Simulation summary

Ge6Mn6Yb [Amm2, orthorhombic] | DFT (r2SCAN) | magnetization M: 0.00 Bohr magnetons per atom
spinel cobalt rhodite | hybrid DFT (HSE06) | mean atomic volume: 10.9 Å³/atom
zinc aluminum telluride [P-42m, tetragonal] | r²SCAN+rVV10 and r²SCAN (remark: signs depend on the cell's orientation) | piezoelectric polarisation per unit strain, e14: 0.07 C m⁻² | piezoelectric polarisation per unit strain, e36: 0.07 C m⁻²
CoRhPt2 [P4mm] | r²SCAN + spin-orbit coupling | magnetic anisotropy constant K: 3.20 MJ/m³ | magnetocrystalline anisotropy energy: 1.1 meV per magnetic atom | μ₀H_a: 9.9 T | hardness parameter κ: 2.47 | theoretical maximum energy product: 131 kJ/m³ | spin-only saturation magnetization μ₀M_s: 0.81 T
film of InTi on a-Al2O3 | DFT (r2SCAN) (remark: a learned potential made the glass) | work function Φ of the detached electrode: 4.02 eV | unrelaxed W_sep: 0.971 J m-2
CuFr5O2Se [P4/mmm, tetragonal] | r²SCAN+rVV10 | electron effective mass in the ab plane: 0.50 m_e | effective electron mass in the c direction: 0.38 m_e
amorphous As21Ge15Te64 | r²SCAN+rVV10 (remark: a learned potential made the glass) | ρ: 5.36 g/cc
Au3GaZn4 [P4/mmm, tetragonal] | DFT (r2SCAN) | L*: 89 | CIELAB a* (+ red, − green): 0.00 | CIELAB b* (+ yellow, − blue): -1 | C*: 1
IPSr2 [R-3m, rhombohedral] | r²SCAN+rVV10 | ΔH_f: -1.68 eV/atom
CaRhP [P-6m2] | hybrid DFT (HSE06) | computed band gap E_g: 0.00 eV
Hf2P3Si [P-4m2, tetragonal] | DFT (r2SCAN) | g(E_F): 0.25 per eV per atom
C2KNdO6 [Pmn21, orthorhombic] | DFT (r2SCAN) (remark: 4f levels left out) | hull distance: 0.0 meV atom⁻¹ | mass density: 3.73 g/cc
BaCaAsI [R3m] | r²SCAN+rVV10 | E(VB) − E(VB−1): 0.00 eV
AgBPd2 [R-3m, rhombohedral] | DFT (r2SCAN) | B_0: 132 GPa
digallium triselenide [C2/m, monoclinic] | HISS | computed band gap E_g: 2.31 eV; vs measured: Ga2Se3 (phase not stated): band gap 2.0 eV
Ti4CoBe3 [R-3m] | DFT (r2SCAN) | ΔH_f: -0.20 eV/atom
Ga12Li4MgZn12 [I-43m, cubic] | DFT (r2SCAN) | principal plasma energy ratio ħω_p,mid/ħω_p,max: 1 | planar-surface α_s: 20 % | visible light transmittance of a film 10 nm thick: 9 % | LSPR quality factor −ε′/ε″ (λ = 250 nm): 3.32 | reflectance at 250 nm: 84 % | reflectance contrast between polarisations at 250 nm: 0 points
CaHf(BO3)2 [R-3], (01-12) surface | DFT (r2SCAN) | surface ionisation energy: 7.80 eV
Fe6Ge6Zr [P6/mmm, hexagonal], (10-10) surface plane, ZrFe2Ge2-terminated, with 2 Ge beneath | DFT (r2SCAN) | electron work function: 4.10 eV
NbNi4Pt [F-43m, cubic] | DFT (r2SCAN) | reflectance (λ = 450 nm): 63 % | reflectance (λ = 550 nm): 62 % | reflectance (λ = 633 nm): 63 % | reflectance (λ = 650 nm): 63 %
UIrPb2 [Immm] | PET-OMat-S (machine-learned potential) | mean atomic volume: 25.7 Å³/atom
a-S-Si (42 at.% Si, balance S) | r²SCAN with HSE06's shift (remark: a learned potential made the glass) | refractive index at 1550 nm: 2.020
strontium zinc oxide [P3121, trigonal] | DFT (r2SCAN) | powder d_eff: 2.13 pm/V | largest nonlinear optical coefficient d with fundamental and second harmonic polarised in the same direction: 3.09 pm/V | Miller coefficient: 0.116 pm/V
CoPO4 [P21] | r²SCAN+U | hull distance: 76 meV atom⁻¹ | mass density: 2.78 g/cc